formula & space group & method & exfoliation energy [meV/Å²] & exfoliation energy [meV/atom] & exfoliation energy from a better stacking [meV/Å²] \\
\hline
ZrHf$_{2}$Se$_{6}$ & C2/m & r2SCAN+rVV10 & 16.6 & 68 & 18.8 \\
RhSeI & P2$_{1}$/m & r2SCAN+rVV10 & 16.4 & 68 & 17.7 \\